Calculated properties

We ran PBEsol+DMFT on Ti3Fe (space group Immm) and found that its electronic heat capacity coefficient γ is 14.196 mJ/(mol K²).

We ran r2SCAN on intermetallic Ti<sub>2</sub>Ta<sub>2</sub>Nb<sub>5</sub> (space group P-1) and found that its energy above hull is 24 meV/atom, its cohesive energy is 6.36 eV/atom, its states at Fermi level is 1.44 per eV per atom, its unenhanced Sommerfeld coefficient is 30.51 mJ/(mol K²), its density is 9.55 g/cm³ and its formation energy with spin-orbit coupling is 0.019 eV/atom.

When Ba3Au (space group Pnma) is calculated with r2SCAN, the energy above hull is 8 meV/atom, the cohesive energy is 2.81 eV/atom, the states at Fermi level is 0.87 per eV per atom, the unenhanced Sommerfeld coefficient is 8.16 mJ/(mol K²), the density is 5.22 g/cm³ and the formation energy with spin-orbit coupling is -0.428 eV/atom.

We ran r2SCAN on NpSiH (space group Cmcm) and found that its energy above hull is 0.0 meV/atom, its cohesive energy is 4.46 eV/atom, its states at Fermi level is 0.22 per eV per atom, its unenhanced Sommerfeld coefficient is 1.56 mJ/(mol K²), its density is 9.54 g/cm³ and its formation energy with spin-orbit coupling is -0.638 eV/atom.

When the (001) surface of intermetallic CaCo<sub>4</sub>In<sub>6</sub> (space group I-42m) (4.8 Å film) is calculated with PBEsol+DMFT, the electronic heat capacity coefficient γ is 61.70 mJ/(mol K²).

When cobalt indium gallium oxide (CoInGaO<sub>4</sub>) (space group Imma) is calculated with r2SCAN+U, the isochoric heat capacity (50 K) is 16.8 J/(mol K), the isochoric heat capacity (100 K) is 52.5 J/(mol K), the isochoric heat capacity (200 K) is 107.8 J/(mol K), the isochoric heat capacity (298 K) is 135.8 J/(mol K), the isochoric heat capacity (600 K) is 163.1 J/(mol K) and the isochoric heat capacity (1000 K) is 170.1 J/(mol K).

We ran PET-OMAD-S (machine-learned potential) on iron gallium nitride (Fe<sub>3</sub>GaN) (space group Pm-3m) and found that its lowest optical phonon at the zone centre (negative if imaginary) is 155.9 cm⁻¹, its mean linear thermal expansion coefficient at 300 K is 9.219 10⁻⁶/K, its mean Grüneisen parameter at 300 K is 2.005, its heat capacity at constant pressure at 300 K is 104.80 J/(mol K) and its entropy at 298.15 K is 122.00 J/(mol K).

We ran r2SCAN on the compound Au<sub>3</sub>In and found that its volume change on forming from the elements is -6.77 %, its heat of formation is -54.4 kJ/mol, its energy above competing phases is 0.60 kJ/mol, its Young's modulus is 60.3 GPa, its bulk modulus is 127 GPa and its shear modulus is 21 GPa.

When tin telluride (Sn<sub>2</sub>Te<sub>5</sub>) (space group C2/m) is calculated with r2SCAN+rVV10, harmonic, at constant volume, the harmonic heat capacity at 298 K by r2SCAN is 171.5 J/(mol K).

When In<sub>4</sub>GeS<sub>3</sub> (space group Pmmn) is calculated with r2SCAN+rVV10, the energy above hull is 125 meV/atom, the cohesive energy is 3.40 eV/atom, the states at Fermi level is 0.20 per eV per atom, the unenhanced Sommerfeld coefficient is 3.68 mJ/(mol K²) and the density is 5.13 g/cm³.

We ran r2SCAN+rVV10 on CdPtCl6 (space group P-31c) and found that its vibrational entropy (50 K) is 42.4 J/(mol K), its vibrational entropy (100 K) is 102.4 J/(mol K), its vibrational entropy (200 K) is 202.4 J/(mol K), its vibrational entropy (298 K) is 272.8 J/(mol K), its vibrational entropy (600 K) is 406.4 J/(mol K) and its vibrational entropy (1000 K) is 507.2 J/(mol K).

We ran PBEsol+DMFT on indium vanadium nickel selenide (InV<sub>4</sub>NiSe<sub>8</sub>) (space group F-43m) and found that its electronic heat capacity coefficient γ is 93.48 mJ/(mol K²).